Computed values

* scandium gallium aluminum antimonide ScGa4AlSb6 [P3m1, trigonal]: HSE06 calculated smallest direct gap 1.038 eV
* MgGeSnS3 [P3m1, trigonal]: HSE06 calculated smallest direct gap 0.834 eV